DFT results

Ga₂Mn₆N (P4/mmm) / DFT (r2SCAN) / average atomic basin volume of manganese from Bader analysis: 12.7 Å³ / average atomic basin volume of gallium from Bader analysis: 18.2 Å³ / average atomic basin volume of nitrogen from Bader analysis: 9.9 Å³
In₃PtSr₃ (C2/m) / DFT (r2SCAN) / average atomic basin volume of strontium from Bader analysis: 22.2 Å³ / average atomic basin volume of platinum from Bader analysis: 33.2 Å³ / average atomic basin volume of indium from Bader analysis: 39.1 Å³
Rb2Tl2PbCl6 (C2/m) / r2SCAN+rVV10 / average atomic basin volume of rubidium from Bader analysis: 27.9 Å³ / average atomic basin volume of thallium from Bader analysis: 33.0 Å³ / average atomic basin volume of lead from Bader analysis: 24.3 Å³ / average atomic basin volume of chlorine from Bader analysis: 35.0 Å³
Ag₅Ca₄Ba (P4/mmm) / DFT (r2SCAN) / average atomic basin volume of barium from Bader analysis: 29.1 Å³ / average atomic basin volume of calcium from Bader analysis: 15.3 Å³ / average atomic basin volume of silver from Bader analysis: 35.2 Å³
PtBaGeSi₂ (I4mm) / DFT (r2SCAN) / average atomic basin volume of barium from Bader analysis: 23.5 Å³ / average atomic basin volume of platinum from Bader analysis: 25.2 Å³ / average atomic basin volume of germanium from Bader analysis: 20.8 Å³ / average atomic basin volume of silicon from Bader analysis: 16.4 Å³
Sn₂AcTlCl₈ (P1̄) / r2SCAN+rVV10 / average atomic basin volume of thallium from Bader analysis: 29.9 Å³ / average atomic basin volume of actinium from Bader analysis: 24.4 Å³ / average atomic basin volume of tin from Bader analysis: 22.9 Å³ / average atomic basin volume of chlorine from Bader analysis: 28.4 Å³
Ra3SrPo4 (Cmmm) / r2SCAN+rVV10 / average atomic basin volume of radium from Bader analysis: 35.1 Å³ / average atomic basin volume of strontium from Bader analysis: 22.9 Å³ / average atomic basin volume of polonium from Bader analysis: 62.1 Å³
Bi₂Pd₈Mn (Immm) / DFT (r2SCAN) / average atomic basin volume of manganese from Bader analysis: 11.1 Å³ / average atomic basin volume of palladium from Bader analysis: 17.2 Å³ / average atomic basin volume of bismuth from Bader analysis: 20.7 Å³
Pd₁₄NbTi (P4/mmm) / DFT (r2SCAN) / average atomic basin volume of titanium from Bader analysis: 9.4 Å³ / average atomic basin volume of niobium from Bader analysis: 12.3 Å³ / average atomic basin volume of palladium from Bader analysis: 15.6 Å³
ZnHf₂N (P6₃/mmc) / DFT (r2SCAN) / average atomic basin volume of hafnium from Bader analysis: 14.2 Å³ / average atomic basin volume of zinc from Bader analysis: 21.9 Å³ / average atomic basin volume of nitrogen from Bader analysis: 11.8 Å³
BiAs₂S₄ (P1) / r2SCAN+rVV10 / average atomic basin volume of bismuth from Bader analysis: 24.1 Å³ / average atomic basin volume of arsenic from Bader analysis: 20.1 Å³ / average atomic basin volume of sulfur from Bader analysis: 27.1 Å³
Al₅Pt₂Ca (Immm) / DFT (r2SCAN) / average atomic basin volume of calcium from Bader analysis: 14.4 Å³ / average atomic basin volume of platinum from Bader analysis: 39.1 Å³ / average atomic basin volume of aluminum from Bader analysis: 10.7 Å³
UNaBr₄ (C2/m) / r2SCAN+rVV10 / average atomic basin volume of sodium from Bader analysis: 9.7 Å³ / average atomic basin volume of uranium from Bader analysis: 22.6 Å³ / average atomic basin volume of bromine from Bader analysis: 41.2 Å³
BiCaBa₂O₆ (Fm3̄m) / DFT (r2SCAN) / average atomic basin volume of barium from Bader analysis: 24.5 Å³ / average atomic basin volume of calcium from Bader analysis: 10.7 Å³ / average atomic basin volume of bismuth from Bader analysis: 11.7 Å³ / average atomic basin volume of oxygen from Bader analysis: 15.1 Å³
Pb₃Pt₃Eu₂La (Amm2) / DFT (r2SCAN) / average atomic basin volume of lanthanum from Bader analysis: 21.6 Å³ / average atomic basin volume of europium from Bader analysis: 19.7 Å³ / average atomic basin volume of platinum from Bader analysis: 27.3 Å³ / average atomic basin volume of lead from Bader analysis: 26.0 Å³
La12In3Al (P4/mmm) / DFT (r2SCAN) / average atomic basin volume of lanthanum from Bader analysis: 29.8 Å³ / average atomic basin volume of indium from Bader analysis: 40.7 Å³ / average atomic basin volume of aluminum from Bader analysis: 37.0 Å³
Pd₂Se₃ (Pmmn) / r2SCAN+rVV10 / average atomic basin volume of palladium from Bader analysis: 18.4 Å³ / average atomic basin volume of selenium from Bader analysis: 26.8 Å³
Pd₄Cr (I4/m) / DFT (r2SCAN) / average atomic basin volume of chromium from Bader analysis: 10.7 Å³ / average atomic basin volume of palladium from Bader analysis: 15.8 Å³
RuLaAsF (P4/nmm) / DFT (r2SCAN) / average atomic basin volume of lanthanum from Bader analysis: 20.1 Å³ / average atomic basin volume of ruthenium from Bader analysis: 17.4 Å³ / average atomic basin volume of arsenic from Bader analysis: 21.1 Å³ / average atomic basin volume of fluorine from Bader analysis: 13.2 Å³
C₂H₆BF₄N₅ (P1̄) / r2SCAN+rVV10 / average atomic basin volume of carbon from Bader analysis: 4.5 Å³ / average atomic basin volume of hydrogen from Bader analysis: 2.7 Å³ / average atomic basin volume of boron from Bader analysis: 1.0 Å³ / average atomic basin volume of nitrogen from Bader analysis: 14.3 Å³ / average atomic basin volume of fluorine from Bader analysis: 15.2 Å³
Eu₂H₃P₃O₉ (P1̄) / DFT (r2SCAN) / average atomic basin volume of europium from Bader analysis: 15.1 Å³ / average atomic basin volume of hydrogen from Bader analysis: 9.7 Å³ / average atomic basin volume of phosphorus from Bader analysis: 3.7 Å³ / average atomic basin volume of oxygen from Bader analysis: 16.9 Å³
CuFeAlO4 (P4122) / r2SCAN+U / average atomic basin volume of copper from Bader analysis: 10.6 Å³ / average atomic basin volume of iron from Bader analysis: 7.5 Å³ / average atomic basin volume of aluminum from Bader analysis: 3.2 Å³ / average atomic basin volume of oxygen from Bader analysis: 12.1 Å³
Ni₂Fr₃O₄ (P2₁/m) / r2SCAN+U / average atomic basin volume of francium from Bader analysis: 35.3 Å³ / average atomic basin volume of nickel from Bader analysis: 12.4 Å³ / average atomic basin volume of oxygen from Bader analysis: 14.4 Å³
LaSF (Pnma) / DFT (r2SCAN) / average atomic basin volume of lanthanum from Bader analysis: 20.6 Å³ / average atomic basin volume of sulfur from Bader analysis: 33.0 Å³ / average atomic basin volume of fluorine from Bader analysis: 14.6 Å³